Simulation summary

With SCAN, we obtain for the tantalum ruthenium nitride TaRuN₂ (P6̄m2, #187) a unit cell volume (Z = 1) of 41.89 Å³. Calculations on ScPdSi2 (Cmcm) with r2SCAN yield a unit cell volume of 262.7 Å³ and a number of formula units Z of 4.